Q: What does DFT-LDA give for 2H beta-GaSe?
A: The unit-cell volume (8 atoms) is 188.6 Å³.

Task: estimate the r2SCAN meta-GGA result for Hf4N3 (space group C2/m).
Answer: unit-cell volume (14 atoms) 184.9 Å³